DFT results

chalcopyrite AgGaS2 (space group I-42d); HSE; theoretical bandgap: 2.23 eV; vs measured: band gap 2.73 eV (chalcopyrite, 300 K)
orthorhombic TlSm₂F₇ (space group Cmmm); r²SCAN (remark: 4f levels left out); energy above the hull (EAH): 78 meV atom⁻¹; ρ: 5.73 g/cm3; formation enthalpy with spin-orbit coupling: -3.869 eV per atom
monoclinic HfWS₄ (space group P2₁); GGA-PBEsol; isotropic shear modulus μ (Hill approximation): 46.57 GPa; Young's modulus E in the Hill approximation: 118.5 GPa; Poisson's ratio (Voigt–Reuss–Hill average): 0.273; polycrystalline longitudinal elastic wave velocity v_l: 4.360 km/s; transverse sound velocity v_t of the polycrystalline aggregate: 2.438 km/s; elastic Debye temperature θ_D: 312.2 K
Ca₃Zn₃Te₂O₁₂ garnet, Li substitutional on Zn (Li_Zn), growth conditions giving the lowest defect formation energy; r2SCAN with HSE06 band edges (remark: further charges may be stable); defect formation energy at the valence band maximum (q = +1): 1.59 eV; defect formation energy at the valence band maximum (q = 0): 1.50 eV; defect formation energy at the valence band maximum (q = -1): 2.63 eV